Calculated properties

monoclinic Gd3(OH)3S3·H2O [Cm, #8] / r2SCAN+rVV10 / net moment per formula unit 0.00 μB
monoclinic Ca2CrSbO6 [P21/m, #11] / r2SCAN+U / total spin moment 0.00 μB per formula unit
tetragonal Cs2Ba2AsP [P4mm, #99] / r2SCAN+rVV10 / total spin moment per formula unit 0.00 μB
Ba2YbTaO6 [Fm-3m] / revPBE+D3 (remark: in its own antiferromagnetic order) / total spin moment 0.00 μB per formula unit